Computed values

We ran r²SCAN+rVV10 on La6As3P2O in C2/m, #12 and found that its E_hull is 84 meV atom⁻¹, its E_coh is 5.67 eV atom⁻¹, its density of states at the Fermi level is 0.20 per eV per atom, its unrenormalized Sommerfeld coefficient γ_0 is 5.8 mJ/(mol K²) and its ρ is 5.89 g/cm³.
We ran DFT (r2SCAN) on Sc3CrFe8 in R3m and found that its E_hull is 39 meV atom⁻¹, its E_coh is 4.49 eV atom⁻¹, its density of states at the Fermi level is 0.79 per eV per atom, its unrenormalized Sommerfeld coefficient γ_0 is 22.2 mJ/(mol K²) and its ρ is 6.15 g/cm³.
When ZrCuGeP in P4/nmm, #129 is calculated with DFT (r2SCAN), the E_hull is 22 meV atom⁻¹, the E_coh is 4.97 eV atom⁻¹, the density of states at the Fermi level is 0.12 per eV per atom, the unrenormalized Sommerfeld coefficient γ_0 is 1.08 mJ/(mol K²) and the ρ is 6.83 g/cm³.
When TiTaV4 in F-43m, #216 is calculated with DFT (r2SCAN), the E_hull is 77 meV atom⁻¹, the E_coh is 5.22 eV atom⁻¹, the density of states at the Fermi level is 1.81 per eV per atom, the unrenormalized Sommerfeld coefficient γ_0 is 25.62 mJ/(mol K²), the ρ is 8.07 g/cm³ and the formation energy with SOC is -0.002 eV atom⁻¹.
We ran DFT (r2SCAN) on SrNi2P2 in I4/mmm and found that its E_hull is 0.0 meV atom⁻¹, its E_coh is 4.45 eV atom⁻¹, its density of states at the Fermi level is 0.59 per eV per atom, its unrenormalized Sommerfeld coefficient γ_0 is 6.90 mJ/(mol K²) and its ρ is 5.28 g/cm³.
We ran DFT (r2SCAN) on MnPd14Ge in Amm2 and found that its E_hull is 55 meV atom⁻¹, its E_coh is 4.19 eV atom⁻¹, its density of states at the Fermi level is 1.23 per eV per atom, its unrenormalized Sommerfeld coefficient γ_0 is 46.6 mJ/(mol K²) and its ρ is 11.26 g/cm³.
We ran DFT (r2SCAN) on SrZn2Sn2 in C2/m, #12 and found that its E_hull is 7 meV atom⁻¹, its E_coh is 2.65 eV atom⁻¹, its density of states at the Fermi level is 0.08 per eV per atom, its unrenormalized Sommerfeld coefficient γ_0 is 0.90 mJ/(mol K²), its ρ is 6.17 g/cm³ and its formation energy with SOC is -0.394 eV atom⁻¹.
When Y3PdIn3Si2 in P-62m is calculated with DFT (r2SCAN), the E_hull is 55 meV atom⁻¹, the E_coh is 4.41 eV atom⁻¹, the density of states at the Fermi level is 0.42 per eV per atom, the unrenormalized Sommerfeld coefficient γ_0 is 8.91 mJ/(mol K²) and the ρ is 6.58 g/cm³.
We ran DFT (r2SCAN) on CrNiSi in Pnma, #62 and found that its E_hull is 0.0 meV atom⁻¹, its E_coh is 4.69 eV atom⁻¹, its density of states at the Fermi level is 0.45 per eV per atom, its unrenormalized Sommerfeld coefficient γ_0 is 3.21 mJ/(mol K²) and its ρ is 6.25 g/cm³.
We ran DFT (r2SCAN) on TiNb14Mo in Cmmm, #65 and found that its E_hull is 11 meV atom⁻¹, its E_coh is 6.28 eV atom⁻¹, its density of states at the Fermi level is 1.29 per eV per atom, its unrenormalized Sommerfeld coefficient γ_0 is 48.6 mJ/(mol K²) and its ρ is 8.43 g/cm³.
We ran DFT (r2SCAN) on Y3Fe2Al4 in P-1, #2 and found that its E_hull is 35 meV atom⁻¹, its E_coh is 4.38 eV atom⁻¹, its density of states at the Fermi level is 0.63 per eV per atom, its unrenormalized Sommerfeld coefficient γ_0 is 13.32 mJ/(mol K²) and its ρ is 4.68 g/cm³.
We ran DFT (r2SCAN) on SrAu6In4 in P-6 and found that its E_hull is 34 meV atom⁻¹, its E_coh is 3.30 eV atom⁻¹, its density of states at the Fermi level is 0.40 per eV per atom, its unrenormalized Sommerfeld coefficient γ_0 is 10.4 mJ/(mol K²), its ρ is 11.82 g/cm³ and its formation energy with SOC is -0.404 eV atom⁻¹.
We ran DFT (r2SCAN) on Ta4CoP in I422, #97 and found that its E_hull is 0.0 meV atom⁻¹, its E_coh is 7.24 eV atom⁻¹, its density of states at the Fermi level is 0.32 per eV per atom, its unrenormalized Sommerfeld coefficient γ_0 is 4.50 mJ/(mol K²), its ρ is 14.67 g/cm³ and its formation energy with SOC is -0.595 eV atom⁻¹.
We ran DFT (r2SCAN) on CoTeS2 in R-3m, #166 and found that its E_hull is 90 meV atom⁻¹, its E_coh is 3.48 eV atom⁻¹, its density of states at the Fermi level is 0.35 per eV per atom, its unrenormalized Sommerfeld coefficient γ_0 is 3.32 mJ/(mol K²), its ρ is 5.43 g/cm³ and its formation energy with SOC is -0.258 eV atom⁻¹.
We ran DFT (r2SCAN) on Y4AsSe3 in Pm-3m, #221 and found that its E_hull is 4 meV atom⁻¹, its E_coh is 5.37 eV atom⁻¹, its density of states at the Fermi level is 0.42 per eV per atom, its unrenormalized Sommerfeld coefficient γ_0 is 7.84 mJ/(mol K²) and its ρ is 5.76 g/cm³.
When AgZn8Ga2 in C2/m is calculated with DFT (r2SCAN), the E_hull is 63 meV atom⁻¹, the E_coh is 1.80 eV atom⁻¹, the density of states at the Fermi level is 0.25 per eV per atom, the unrenormalized Sommerfeld coefficient γ_0 is 6.5 mJ/(mol K²) and the ρ is 7.59 g/cm³.